Task: estimate the HSE06 result for H on O's site in amorphous Al2SiO5 (remark: this method missed its lab check; a learned potential made the glass; HSE06 spreads holes too much in silica; only 3 of 6 sites gave a value; often inside a band).
Answer: standard deviation over sites of the vertical level above valence band (charge 0 to -1) 0.31 eV

Task: estimate the HSE06 result for a Ni_La center in amorphous LaO (atomic ratio La:O = 40:60) (remark: this method missed its lab check; a learned potential made the glass).
Answer: standard deviation over sites of the vertical level above valence band (charge +1 to 0) 1.19 eV, standard deviation over sites of the vertical level above valence band (charge 0 to -1) 0.28 eV, standard deviation over sites of the vertical level above valence band (charge -1 to 0) 0.12 eV and standard deviation over sites of the vertical level above valence band (charge -2 to -1) 0.28 eV

Task: estimate the HSE06 result for an Y_Al center in amorphous AlMgO (atomic ratio Al:Mg:O = 28.6:14.3:57.1) (remark: this method missed its lab check; a learned potential made the glass; only 2 of 6 sites gave a value).
Answer: standard deviation over sites of the vertical level above valence band (charge +1 to 0) 0.11 eV and standard deviation over sites of the vertical level above valence band (charge -1 to 0) 0.02 eV

Task: estimate the HSE06 result for an Al_i center in amorphous AlN (atomic ratio Al:N = 50:50) (remark: this method missed its lab check in oxides; a learned potential made the glass; only 3 of 6 sites gave a value).
Answer: standard deviation over sites of the vertical level above valence band (charge +1 to +2) 0.84 eV

Q: What does HSE06 give for electrons trapped by the film itself in amorphous GeO2 (remark: this method missed its lab check; a learned potential made the glass)?
A: The standard deviation over sites of the vertical level above valence band (charge -1 to 0) is 0.66 eV and the standard deviation over sites of the vertical level above valence band (charge -2 to -1) is 0.77 eV.

Q: What does HSE06 give for interstitial Co in amorphous Al2O3 (remark: this method missed its lab check; a learned potential made the glass)?
A: The standard deviation over sites of the vertical level above valence band (charge +3 to +2) is 0.36 eV, the standard deviation over sites of the vertical level above valence band (charge +2 to +1) is 0.37 eV, the standard deviation over sites of the vertical level above valence band (charge +1 to +2) is 0.23 eV and the standard deviation over sites of the vertical level above valence band (charge 0 to +1) is 0.48 eV.

Q: What does HSE06 give for interstitial Cl in amorphous TeO2 (remark: this method missed its lab check; a learned potential made the glass; only 2 of 6 sites gave a value)?
A: The standard deviation over sites of the vertical level above valence band (charge +1 to 0) is 0.06 eV.

Task: estimate the HSE06 result for Ti on Sn's site in amorphous SnO2 (remark: this method missed its lab check; a learned potential made the glass; only 2 of 6 sites gave a value).
Answer: standard deviation over sites of the vertical level above valence band (charge -1 to 0) 0.05 eV

Task: estimate the HSE06 result for Ca on La's site in amorphous La2Si2O7 (remark: this method missed its lab check; a learned potential made the glass; only 3 of 6 sites gave a value).
Answer: standard deviation over sites of the vertical level above valence band (charge 0 to -1) 0.42 eV

Q: What does HSE06 give for interstitial Ru in amorphous InGaZnO4 (remark: this method missed its lab check; a learned potential made the glass)?
A: The standard deviation over sites of the vertical level above valence band (charge +2 to +3) is 0.23 eV and the standard deviation over sites of the vertical level above valence band (charge +1 to +2) is 0.49 eV.

Task: estimate the HSE06 result for holes trapped by the film itself in amorphous Ta2O5 (remark: this method missed its lab check; a learned potential made the glass).
Answer: standard deviation over sites of the vertical level above valence band (charge +1 to 0) 0.16 eV

Task: estimate the HSE06 result for holes trapped by the film itself in amorphous AlNO (atomic ratio Al:N:O = 42.9:14.3:42.9) (remark: this method missed its lab check in oxides; a learned potential made the glass).
Answer: standard deviation over sites of the vertical level above valence band (charge +1 to 0) 0.63 eV